Computed values

Calculations on AgAl₂O₃Cl (Cm) with optB88-vdW yield a mean atomic volume of 14.9 Å^3/atom.

With PBEsol+DMFT, we obtain for Mn₂FeCoAl₈ (I4/mmm) a maximum dynamically screened moment of a d shell in the paramagnetic state of 0.985 μ_B, a max. d-shell μ_inst of 2.047 μ_B and a QP mass enhancement of 2.133.

With r²SCAN+rVV10, we obtain for AsN₂Se₂ (C2/m) an elastic stiffness constant C44 of 3.5 GPa, an elastic stiffness constant C55 of 3.4 GPa, an elastic stiffness constant C66 of 18.1 GPa, an elastic stiffness constant C15 of -2.0 GPa, an elastic stiffness constant C25 of 2.4 GPa and an elastic stiffness constant C35 of -0.9 GPa.

Calculations on a (110) slab of PtAg₃ (Pm3̄m) with r²SCAN yield an electron work function of 4.60 eV.